At the DFT (r2SCAN) level, NbMoNi6 (space group Pmm2) shows a D(E_F) of 0.67 per eV per atom.
According to r²SCAN+rVV10, LiCa3AlAs2S2 (space group P2_1/c) has a K_0 of 59 GPa.
At the hybrid DFT (HSE06) level, GaRuO4 (space group P2_1/c) shows a theoretical E_g (direct) of 1.79 eV.
At the r²SCAN shifted to the HSE06 gap level, BaPa2O6 (space group P-3m1) shows a refractive index at 589 nm (E ⊥ c) of 2.13 and a c-axis refractive index at 589 nm of 2.22.
At the r²SCAN+rVV10 level, amorphous Al0.61Ba0.39O0.998N0.204 (remark: a learned potential made the glass) shows a high-frequency dielectric constant of 3.30 and a static dielectric constant of 12.8.
At the r²SCAN+rVV10 level, Sc2I2Cl (space group C2/m) shows a Cl-site V_zz of -2.45 ×10²¹ V/m², an EFG asymmetry (Cl) of 0.32, an unsigned quadrupole coupling constant (QCC) of Cl of 4.83 MHz and a highest NQR transition frequency for Cl of 2.46 MHz.
According to hybrid DFT (HSE06), YZr2N3 (space group I4/mmm) (-0.5% biaxial strain in the (001) plane) has a density of states N(E) averaged over approximately E_F ± 0.2 eV of 0.195 states/eV per atom, an elastic strain energy of 1.077 meV per atom and an avg. in-plane stress (+ = tension) of -2.835 GPa.
At the DFT (r2SCAN) level, Zn6Se5O (space group P31m) shows a Tr(κ_L)/3 at room temperature of 9.029 W/(m K), a phonon thermal conductivity κ_ph in the plane normal to c at room temperature of 8.736 W/(m K), a c-axis component of the lattice thermal conductivity tensor at room temperature of 9.614 W/(m K) and an isotopically pure lattice thermal conductivity κ_pure at room temperature, averaged over x, y and z of 9.346 W/(m K).
According to DFT (r2SCAN), La3YO6 (space group Ia-3) has an atomic volume of 18 Å^3/atom.
According to DFT (r2SCAN), Y3Mg3PdZn2 (space group P-62m) has a per-atom electron population of the occupied Y(4d) states of 2.4, a normalized first moment of the occupied Y 4d projected density of states about E_F of -1.43 eV, a per-atom electron population of the occupied Pd(4d) states of 9.5, a normalized first moment of the occupied Pd 4d projected density of states about E_F of -3.22 eV, a per-atom electron population of the occupied Zn(3d) states of 9.9 and a normalized first moment of the occupied Zn 3d projected density of states about E_F of -7.11 eV.
According to DFT (r2SCAN), SrAuAl (space group P2_13) has a real permittivity ε′ at 633 nm of -5.7 and an imaginary part of the dielectric function at 633 nm of 18.
At the DFT (r2SCAN) level, HfZn3Ga3 (space group R-3m) shows a closest Hf–Ga contact distance of 2.75 Å and a d_NN(Zn–Zn) of 2.75 Å.
At the DFT (r2SCAN) level, Ti6CSb (space group R-3) shows a 15 component of the elastic stiffness tensor in Voigt notation of -4.3 GPa.
According to DFT (r2SCAN), L12 NbRu3 (space group Pm-3m) has a superconducting energy gap of 1.2 meV, a relative variation of the superconducting energy gap Δ of 58 %, a λ_L of 33 nm, a ξ of 59 nm, a renormalized Sommerfeld coefficient γ_0(1 + λ_ep) of 17 mJ/(K² mol of formula units) and a density of states at the Fermi level for both spins of 0.99 per eV per atom.
At the DFT (r2SCAN) level, LaScIn2O6 (space group R-3) (+1.6% uniaxial strain along [11-20], other dimensions held) shows a lowest zone-center optical phonon frequency (negative if imaginary) of 102.1 cm-1, a mean electronic dielectric constant ε_∞ of 3.892 and a directionally averaged long-wavelength refractive index of 1.973.
According to PET-OMat-S (machine-learned potential), TlSe-type In0.5Ga0.5Se (+1.2% biaxial strain in the (001) plane) has an atomic volume of 27 Å^3/atom.